Simulation summary

Calculations on AgSn2 in Fm-3m (+1.6% biaxial strain in the (111) plane, other dimensions held) with GGA-PBEsol (remark: doubtful) yield a density of states N(E) averaged over approximately E<sub>F</sub> ± 0.2 eV of 0.542 states/eV per atom and an average Fermi velocity of 10.16 10⁵ m/s.

With SOGGA, we obtain for PdSn in Pnma, #62 (-0.8% [010] uniaxial strain) a density of states N(E) averaged over approximately E<sub>F</sub> ± 0.2 eV of 0.246 states/eV per atom.

Calculations on BaSrPtGe in R3m, #160 with HSE12s yield a density of states N(E) averaged over approximately E<sub>F</sub> ± 0.2 eV of 0.523 states/eV per atom and an average Fermi velocity of 3.533 10⁵ m/s.

With r2SCAN+SOC, we obtain for B2 CoZr in Pm-3m, #221 (remark: not the ground state) a density of states N(E) averaged over approximately E<sub>F</sub> ± 0.2 eV of 0.552 states/eV per atom, a maximum site-projected spin moment of 1.484 μB and a maximum absolute local orbital moment of 0.050 μB.

With BLYP, we obtain for Sc<sub>4</sub>Zn<sub>3</sub>Mg in R-3m, #166 (using the Sc<sub>4</sub>Zn<sub>3</sub>Al cell parameters) a density of states N(E) averaged over approximately E<sub>F</sub> ± 0.2 eV of 1.036 states/eV per atom.

With GGA-PBEsol, we obtain for Ga<sub>2</sub>AlP<sub>2</sub>As in P-3m1, #164 a density of states N(E) averaged over approximately E<sub>F</sub> ± 0.2 eV of 0.425 states/eV per atom.

With HSE, we obtain for ZrAgIn<sub>2</sub> in P4/mmm, #123 a density of states N(E) averaged over approximately E<sub>F</sub> ± 0.2 eV of 0.289 states/eV per atom, an average Fermi velocity of 7.301 10⁵ m/s, a G<sub>VRH</sub> of 50.17 GPa, a polycrystalline Young's modulus (Hill) of 127.8 GPa, an elastic stiffness constant C<sub>11</sub> of 144.8 GPa and an elastic stiffness constant C<sub>12</sub> of 69.44 GPa.

With rMS-RPBEl, we obtain for MoCr<sub>2</sub>Ge in Ama2, #40 (at 3 GPa) a density of states N(E) averaged over approximately E<sub>F</sub> ± 0.2 eV of 0.667 states/eV per atom.

Calculations on Pd<sub>2</sub>AgSn in P4/mmm, #123 with HSE yield a density of states N(E) averaged over approximately E<sub>F</sub> ± 0.2 eV of 0.331 states/eV per atom.

Calculations on Pb<sub>2</sub>ZnHgTe<sub>4</sub> in P2/m, #10 (at 1.5 GPa) with GGA-PBEsol yield a density of states N(E) averaged over approximately E<sub>F</sub> ± 0.2 eV of 0.276 states/eV per atom.

With HSEsol, we obtain for Cu<sub>7</sub>Si<sub>2</sub> in P-3m1, #164 (at 12 GPa) a density of states N(E) averaged over approximately E<sub>F</sub> ± 0.2 eV of 0.174 states/eV per atom.

Calculations on IrCo<sub>4</sub>Ni<sub>3</sub> in P3m1, #156 with LDA yield a density of states N(E) averaged over approximately E<sub>F</sub> ± 0.2 eV of 1.320 states/eV per atom, an electron spin polarization in an energy window around E<sub>F</sub> of -47.25 % and a maximum site-projected spin moment of 1.642 μB.